DFT results

HSE06 + spin-orbit coupling gives an AlSb/In$_{0.125}$Al$_{0.6875}$Ga$_{0.1875}$Sb heterostructure on GaSb(001) a conduction band discontinuity ΔE$_c$ (positive if higher in the second layer) of -0.005 eV, a valence band discontinuity ΔE$_v$ (positive if higher in the first layer) of -0.186 eV, a computed band gap E$_g$ of the first layer of 1.456 eV and a computed band gap E$_g$ of the second layer of 1.266 eV.

a dielectric-dependent hybrid + spin-orbit coupling predicts that a CaZrO$_3$/AgNbO$_3$ heterostructure on KTaO$_3$(001) (remark: this method failed a lab check: barrier for electrons) has a conduction band discontinuity ΔE$_c$ (positive if higher in the second layer) of -2.680 eV.

HSE06 + spin-orbit coupling gives Zn0.375Cd0.625Se/Zn0.5625Cd0.4375Se on InP(001) a conduction band discontinuity ΔE$_c$ (positive if higher in the second layer) of 0.157 eV, a valence band discontinuity ΔE$_v$ (positive if higher in the first layer) of 0.00136 eV, a computed band gap E$_g$ of the first layer of 1.62 eV and a computed band gap E$_g$ of the second layer of 1.78 eV.

HSE06 + spin-orbit coupling gives Al0.75Ga0.25As0.6875Sb0.3125/AlAs0.375Sb0.625 on InP(110) a conduction band discontinuity ΔE$_c$ (positive if higher in the second layer) of -0.168 eV, a valence band discontinuity ΔE$_v$ (positive if higher in the first layer) of -0.154 eV, a computed band gap E$_g$ of the first layer of 1.602 eV and a computed band gap E$_g$ of the second layer of 1.280 eV.

HSE06 + spin-orbit coupling gives a MgZnO (Mg content 12.5%)/ZnO heterostructure on ZnO(0001) a conduction band discontinuity ΔE$_c$ (positive if higher in the second layer) of -0.178 eV, a computed band gap E$_g$ of the first layer of 2.743 eV and a computed band gap E$_g$ of the second layer of 2.472 eV.

HSE06 + spin-orbit coupling predicts that a GaAsSb (Sb content 62.5%)/In$_{0.0625}$Al$_{0.25}$Ga$_{0.6875}$As$_{0.4375}$Sb$_{0.5625}$ heterostructure on GaSb(001) has a conduction band discontinuity ΔE$_c$ (positive if higher in the second layer) of 0.205 eV, a valence band discontinuity ΔE$_v$ (positive if higher in the first layer) of 0.170 eV, a computed band gap E$_g$ of the first layer of 0.254 eV and a computed band gap E$_g$ of the second layer of 0.628 eV.

HSE06 + spin-orbit coupling gives a GaAs/In$_{0.3125}$Al$_{0.25}$Ga$_{0.4375}$As$_{0.25}$P$_{0.75}$ heterostructure on GaAs(001) a conduction band discontinuity ΔE$_c$ (positive if higher in the second layer) of 0.291 eV, a valence band discontinuity ΔE$_v$ (positive if higher in the first layer) of 0.466 eV, a computed band gap E$_g$ of the first layer of 1.30 eV and a computed band gap E$_g$ of the second layer of 2.06 eV.

a dielectric-dependent hybrid + spin-orbit coupling gives a β-(Al0.125Ga0.875)2O3/β-(Al0.375Ga0.625)2O3 heterostructure on β-(Al0.125Ga0.875)2O3(010) a conduction band discontinuity ΔE$_c$ (positive if higher in the second layer) of 0.535 eV, a computed band gap E$_g$ of the first layer of 5.310 eV and a computed band gap E$_g$ of the second layer of 5.848 eV.

HSE06 + spin-orbit coupling predicts that an InGaAs (In content 12.5%)/In$_{0.125}$Ga$_{0.875}$As$_{0.6875}$Sb$_{0.3125}$ heterostructure on GaAs(001) has a conduction band discontinuity ΔE$_c$ (positive if higher in the second layer) of 0.112 eV, a valence band discontinuity ΔE$_v$ (positive if higher in the first layer) of -0.457 eV, a computed band gap E$_g$ of the first layer of 1.09 eV and a computed band gap E$_g$ of the second layer of 0.745 eV.

HSE06 + spin-orbit coupling predicts that a HgZnS (Hg content 56.25%)/ZnSe heterostructure on ZnSe(001) has a conduction band discontinuity ΔE$_c$ (positive if higher in the second layer) of 1.142 eV, a valence band discontinuity ΔE$_v$ (positive if higher in the first layer) of -0.219 eV, a computed band gap E$_g$ of the first layer of 1.400 eV and a computed band gap E$_g$ of the second layer of 2.323 eV.

HSE06 + spin-orbit coupling gives an In$_{0.4375}$Al$_{0.5625}$As$_{0.375}$Sb$_{0.625}$/In$_{0.0625}$Al$_{0.9375}$As$_{0.3125}$Sb$_{0.6875}$ heterostructure on InAs$_{0.6875}$Sb$_{0.3125}$(001) a conduction band discontinuity ΔE$_c$ (positive if higher in the second layer) of 0.193 eV, a valence band discontinuity ΔE$_v$ (positive if higher in the first layer) of 0.0422 eV, a computed band gap E$_g$ of the first layer of 0.953 eV and a computed band gap E$_g$ of the second layer of 1.19 eV.

HSE06 + spin-orbit coupling gives an In$_{0.4375}$Ga$_{0.5625}$As$_{0.0625}$P$_{0.9375}$/InGaP (In content 62.5%) heterostructure on GaAs(001) a conduction band discontinuity ΔE$_c$ (positive if higher in the second layer) of -0.127 eV, a valence band discontinuity ΔE$_v$ (positive if higher in the first layer) of -0.009 eV, a computed band gap E$_g$ of the first layer of 1.881 eV and a computed band gap E$_g$ of the second layer of 1.745 eV.